DFT results

Within r2SCAN+rVV10, CsAg2InS3 (space group P2_1/c) is found to have a conventional cell volume of 670.3 Å³, a number of atoms in the cell of 28 and a volume per atom of 23.94 Å³.